Q: What does HSE06+D3(BJ) give for ZnBiI in Cmcm (+0.8% uniaxial strain along [001])?
A: The theoretical smallest direct gap is 0.485 eV.

Task: estimate the r2SCAN+rVV10 result for a-Hf0.61Si0.24Zr0.15O1.381N0.413 (remark: a learned potential made the glass).
Answer: harmonic heat capacity (500 K) 0.383 J/(g K) and harmonic heat capacity (600 K) 0.399 J/(g K)

Task: estimate the MS0 result for a (100) slab of C1 Ge3 Sn2 in Imm2, orthorhombic (9.7-Å-thick slab).
Answer: surface ionization energy 4.53 eV

Q: What does DFT (r2SCAN) give for Cu1 Ge2 Mn1 Y1 in I-4m2, tetragonal (+0.75% [110] uniaxial strain)?
A: The magnetic moment is 0.74 μB per atom.

Q: What does HSE06+D3 give for SnIBr2 in C2/m (-3% biaxial strain in the (001) plane)?
A: The lattice constant a is 7.195 Å, the lattice constant b is 12.01 Å, the lattice constant c is 8.740 Å, the density is 3.777 g/cm³, the mean distance to the nearest neighbour is 2.515 Å and the shortest distance from Br to its first shell of neighbours is 2.467 Å.

Q: What does DFT (r2SCAN) give for Fe8 Ga1 Nb3 in P3m1, trigonal?
A: The magnetisation is 1.18 T and the spin polarisation at Fermi level is 23 %.

Task: estimate the r2SCAN+rVV10 result for Rh(001)/Al2O3(100) (β-gallia structure).
Answer: spacing 2.30 Å

Q: What does HSE06 with spin–orbit coupling give for the interface of GaN with AlGaN (Al fraction 0.5625) (substrate: GaN(10−10))?
A: The electron barrier from the first layer into the second is 0.554 eV, the theoretical first layer's gap is 3.222 eV and the theoretical second layer's gap is 4.117 eV.

Q: What does hybrid DFT (HSE06) give for Se_As in sodium arsenide in P63/mmc, hexagonal (remark: further charges may be stable)?
A: The transition level above valence band (+1/0) is 0.74 eV and the transition level below conduction band (+1/0) is 0.00 eV.

Q: What does DFT (r2SCAN) give for Au2RhIn in I-4m2?
A: The resistivity times mean free path along worst axis is 17.1 ×10⁻¹⁶ Ω m².

Task: estimate the r2SCAN+rVV10 result for a Nb(100)/cubic LaAlO3(100) junction, lattice match 2 (remark: this method failed a lab check: work of separation).
Answer: work of separation 2.21 J/m²

Task: estimate the DFT (r2SCAN) result for Mn2 Pu1 in R-3m, rhombohedral.
Answer: width of hyperbolic range 0.00 eV and mean interband ε2 from 800 to 2500 nm 51

Task: estimate the r2SCAN+U result for Al7 Bi4 Cr1 O18 in P2, monoclinic.
Answer: bulk modulus 119 GPa

Task: estimate the r2SCAN+rVV10 result for C20H20Cl2CoN4O10 in P-1.
Answer: electrons per atom (filled shells, C 2p) 2.6, band centre from the valence band top (filled shells, C 2p) -5.58 eV, electrons per atom (filled shells, O 2p) 4.7, band centre from the valence band top (filled shells, O 2p) -4.80 eV, electrons per atom (filled shells, Cl 3p) 1.4 and band centre from the valence band top (filled shells, Cl 3p) -9.28 eV

Q: What does DFT (PBEsol) give for As4 La1 Sc3 Se4 in Pm, monoclinic ((010) biaxial strain, ε = +2.25%)?
A: The energy relative to the unstrained cell is 9.004 meV/atom and the mean in-plane stress, positive in tension is 3.073 GPa.

Q: What does DFT (PBEsol) give for VNO in P21/c?
A: The lowest optical phonon at the zone centre (negative if imaginary) is 191.5 cm⁻¹.